Task: estimate the r2SCAN+rVV10 result for orthorhombic Sr5Al2Sb6 (space group Pnma, orthorhombic).
Answer: energy separation between the two highest valence bands 0.15 eV

Task: estimate the DFT-r2SCAN result for a (101)-oriented LiInSiO4 olivine surface.
Answer: surface energy γ 1.08 J m⁻²

Q: What does DFT-r2SCAN give for B2 GdAl?
A: The shear modulus μ is 35.0 GPa, the Young's modulus is 88.5 GPa, the Poisson ratio (ν) is 0.26, the ρ_calc is 6.37 g/cm3, the bulk modulus B is 62.5 GPa and the A_U is 4.0.
Experiment gives it a density of 5.937 g/cm³ (cubic, X-ray density).

Q: What does DFT-r2SCAN give for TlInSiF6 (space group P3m1)?
A: The electron mass m* in the basal (ab) plane is 0.81 m0 and the electron effective mass along [001] is 0.89 m0.

Task: estimate the DFT-r2SCAN result for tetragonal BaMgSi (space group P4/nmm, tetragonal).
Answer: density of states at the Fermi level 0.085 per eV per atom

Task: estimate the r2SCAN+rVV10 result for rhombohedral K3CeNp3S8 (space group R-3m, rhombohedral).
Answer: cerium 5d density of states at the Fermi energy per eV per cerium atom 0.048, cerium 4f density of states at the Fermi energy per eV per cerium atom 4.77, neptunium 6d density of states at the Fermi energy per eV per neptunium atom 0.057, neptunium 5f density of states at the Fermi energy per eV per neptunium atom 0.85 and sulfur 3p density of states at the Fermi energy per eV per sulfur atom 0.097

Task: estimate the DFT-PBEsol result for orthorhombic ScPdIn (space group Cmcm, orthorhombic) (remark: without LO-TO splitting).
Answer: highest Γ-point phonon frequency 239 cm⁻¹

Q: What does vdW-DF3-opt2 give for Ir2CdAl (space group P4/mmm)?
A: The V/N is 15.1 Å³/atom.

Task: estimate the r2SCAN+rVV10 result for tetragonal Sr4YTe5 (space group I4/m, tetragonal).
Answer: density of states at the Fermi level 0.30 per eV per atom

Q: What does DFT-r2SCAN give for monoclinic Sr3Ag2Sn7 (space group P2/m, monoclinic)?
A: The ⟨V_Bader⟩(Sr) is 20.7 Å^3, the ⟨V_Bader⟩(Ag) is 25.2 Å^3 and the ⟨V_Bader⟩(Sn) is 32.5 Å^3.

Task: estimate the DFT-r2SCAN result for orthorhombic ScMo (space group Imma, orthorhombic).
Answer: worst-axis resistivity scaling figure of merit ρ_0 × λ 24.6 ×10⁻¹⁶ Ω m²

Task: estimate the r2SCAN+rVV10 with HSE06 band edges result for Pnma LaFeO3(110) on P63mc BeO(0001)A.
Answer: valence band step from BeO to LaFeO3 4.52 eV and conduction band step from BeO to LaFeO3 -1.41 eV